Computed values

r2SCAN predicts that BaNiAgP (barium nickel silver phosphide) in P4/nmm has a barium 5d density of states at the Fermi energy per eV per barium atom of 0.49, a nickel 3d density of states at the Fermi energy per eV per nickel atom of 0.76, a silver 4d density of states at the Fermi energy per eV per silver atom of 0.025 and a phosphorus 3p density of states at the Fermi energy per eV per phosphorus atom of 0.48.

r2SCAN predicts that the Mg-Nb-Zn-In compound MgNbZnIn in Pmmm has an elastic stiffness constant C11 of 180 GPa, an elastic stiffness constant C12 of 78.4 GPa, an elastic stiffness constant C13 of 62.9 GPa, an elastic stiffness constant C22 of 193 GPa, an elastic stiffness constant C23 of 46.0 GPa and an elastic stiffness constant C33 of 173 GPa.

r2SCAN+rVV10 gives Ba2BiInS5 (barium bismuth indium sulfide) in Cmc2_1 (at a temperature of 300 K) a v_median of heat carriers along the axis of smallest κ of 1.5 km/s and a median lifetime of the phonons responsible for heat conduction along the hardest heat-flow direction of 24 ps.

r2SCAN gives Al in I4/mmm a resistivity × MFP, worst axis of 5.59 ×10⁻¹⁶ Ω m².

r2SCAN predicts that Cd1 O8 P2 Zn2 in P-1 has a calculated bandgap of 3.46 eV.

r2SCAN predicts that HfNiAs (hafnium nickel arsenide) in Pnma has a DOS at EF with SOC of 0.44 per eV per atom.

r2SCAN predicts that Zr4RhIr in I422 has a Bader volume averaged over Zr sites of 17.7 Å3, a Bader volume averaged over Rh sites of 23.7 Å3 and a Bader volume averaged over Ir sites of 26.6 Å3.

r2SCAN+rVV10 predicts that Fm-3m Pt(111) on R-3c Ba3W2O9(01-12) has a shortest distance across the interface of 2.08 Å and an interface dipole Δ of 1.41 eV.

r2SCAN+rVV10 predicts that RbGeTaS5 in P-1 has an elastic stiffness constant C44 of 21.2 GPa, an elastic stiffness constant C55 of 14.4 GPa, an elastic stiffness constant C66 of 7.5 GPa, an elastic stiffness constant C14 of -4.8 GPa, an elastic stiffness constant C15 of 3.3 GPa and an elastic stiffness constant C16 of -0.5 GPa.

r2SCAN+rVV10 predicts that Fm-3m Ag(110) on P4/mmm K2PtCl4(100) has a shortest distance across the interface of 2.81 Å and an interface dipole Δ of 1.65 eV.

HSE06 predicts that Al on Si's site next to Sn on Si's site in diamond cubic Si in Fd-3m (remark: Al_Si–Sn_Si(0) may not be converged) has a μ_spin(q = 0) of 1 μ_B.

r2SCAN gives NaTa3N5 (sodium tantalum nitride) in Cmcm a DOS at EF with SOC of 0.26 per eV per atom and a cohesive energy with SOC of 6.45 eV atom⁻¹.

r2SCAN gives Sc4C3 (scandium carbide) in I-43d an orientationally averaged static dielectric constant ε(0) of 48.8, an average polar phonon energy of 60 meV and a mean phonon energy of 43 meV.

LDA gives Sr2TiAlO6 in Fm-3m a DOS near EF (about ±0.2 eV) of 0.436 states/eV per atom.

r2SCAN gives LaMg3Si2 in C2/m a La 5d electron count per atom (filled states) of 2.4, a centre of gravity of the occupied La 5d states with respect to the Fermi energy of -2.37 eV, a La 4f electron count per atom (filled states) of 0.2, a centre of gravity of the occupied La 4f states with respect to the Fermi energy of -1.52 eV, a Si 3p electron count per atom (filled states) of 3.9 and a centre of gravity of the occupied Si 3p states with respect to the Fermi energy of -2.53 eV.

HSE06 gives Al replacing Sn in Ba2Sn3O8 (barium tin oxide) in C2/m (2a site at (0, 0, 0)) a (+1/0) level relative to the valence band maximum of 1.27 eV, a (+1/0) level's depth below the conduction band minimum of 2.60 eV, a (0/-1) level relative to the valence band maximum of 1.43 eV and a (0/-1) level's depth below the conduction band minimum of 2.44 eV.

r2SCAN predicts that the (110) surface plane of Ca2BiAs (calcium bismuth arsenide) in P4/mmm (film 10.0 angstroms in thickness) (remark: doubtful) has a DOS near EF (about ±0.2 eV) of 0.799 states/eV per atom.

r2SCAN predicts that the (10-2) surface plane of MgTi3O7 (magnesium titanium oxide) in P-1 has a VBM depth below vacuum of 7.61 eV.

r2SCAN predicts that PaCoP (protactinium cobalt phosphide) in P-3m1 has an unscreened plasma frequency of 1.94 eV, a r.m.s. Fermi speed of 1.92 ×10⁵ m/s, a product of electrical resistivity ρ and carrier mean free path λ of 27.3 ×10⁻¹⁶ Ω m², a minimum unscreened plasma frequency of 1.77 eV, a plasma frequency along the direction where it is highest of 2.24 eV and a resistivity scaling figure of merit ρλ for the best axis of 19.2 ×10⁻¹⁶ Ω m².

HSE06 gives a Cu interstitial in Ag3 Cu3 P2 S8 in P1 a (+1/-1) level relative to the valence band maximum of 1.79 eV and a (+1/-1) level's depth below the conduction band minimum of 0.55 eV.

r2SCAN gives the Sc-Mg-Mo compound Sc2MgMo in Pmmm a theoretical density of 4.11 g/cm3.

r2SCAN gives LiCoUS3 in P21/m an E_above_hull of 55 meV per atom, an atomization energy per atom of 4.77 eV atom⁻¹, a theoretical density of 5.87 g/cm3 and a formation energy per atom including spin-orbit coupling of -1.334 eV atom⁻¹.

r2SCAN gives Na2Mg2AsP in P4mm an E_above_hull of 5 meV per atom, an atomization energy per atom of 2.75 eV atom⁻¹ and a theoretical density of 2.51 g/cm3.

r2SCAN gives Ca1 O9 P3 Rb1 in P-6c2 a DOS effective mass md* of the conduction band of 0.54 m_0, a Nc at 300 K of 9.9e+18 cm^-3, an energy offset of the second conduction band from the first of 1.10 eV, an effective mass of holes of 4.6 m_0, a hole density-of-states effective mass of 9.1 m_0 and a valence band effective density of states Nv at 300 K of 6.9e+20 cm^-3.

PBEsol predicts that Mn3Co in P63/mmc has a calculated bandgap of 0.00 eV.

r2SCAN gives the Mg-Cu-In compound Mg2CuIn in P6_3/mmc a Vzz at the Mg nucleus of -0.43 ×10²¹ V/m², a quadrupole asymmetry parameter for magnesium of 0.00, a magnitude of e²qQ/h at the Mg site of 2.05 MHz, a highest-frequency Mg NQR line of 0.614 MHz, a Vzz at the Cu nucleus of 0.77 ×10²¹ V/m² and a quadrupole asymmetry parameter for copper of 0.00.

r2SCAN predicts that the Ru-Ag-Zn compound RuAgZn in P4/nmm has a L* of 83, a CIELAB a* of 4, a b* of 2 and a chroma C* of 4.

r2SCAN+U predicts that Fe1 Ni2 O6 Sb1 in R3 has an E_above_hull of 21 meV per atom, a theoretical density of 6.20 g/cm3 and a formation energy per atom including spin-orbit coupling of -1.509 eV atom⁻¹.

r2SCAN+U gives kukharenkoite Ba2Ce(CO3)3F a vibrational Helmholtz free energy at 50 K of 92 meV per atom, a vibrational Helmholtz free energy at 100 K of 90 meV per atom, a vibrational Helmholtz free energy at 200 K of 79 meV per atom, a vibrational Helmholtz free energy at 298 K of 60 meV per atom, a vibrational Helmholtz free energy at 600 K of -29 meV per atom and a vibrational Helmholtz free energy at 1000 K of -197 meV per atom.

rev-vdW-DF2 gives AsP3 in R3m (-1.5% biaxial strain in the (0001) plane) (remark: doubtful: it relaxed to a cell whose proportions differ from the given one's by over 8%) an optical reflectivity at a wavelength of 589 nm of 39.09 %, a n at 589 nm of 4.082, an imaginary refractive index (589 nm) of 0.991, a n at 193 nm of 1.275 and an imaginary refractive index (193 nm) of 2.506.

r2SCAN gives the Zr-Pd-Ga compound ZrPd7Ga2 in I4/mmm an E_form of -0.67 eV atom⁻¹.

r2SCAN gives the (100) surface of AlP in P42/mnm a VBM depth below vacuum of 5.95 eV.